DFT results

## FeCrSe4 (C2/m, monoclinic)
r2SCAN+rVV10 results
modulus of elasticity in shear: 16.6 GPa
Young's modulus E: 43.7 GPa
Poisson's ratio: 0.31
theoretical density: 5.86 g cm⁻³
bulk modulus: 33.8 GPa
universal anisotropy: 3.1

## C9H13N4NdO9 (P-1, triclinic)
r2SCAN+rVV10 results
modulus of elasticity in shear: 17.9 GPa
Young's modulus E: 45.9 GPa
Poisson's ratio: 0.28
theoretical density: 2.42 g cm⁻³
bulk modulus: 29.8 GPa
universal anisotropy: 2.7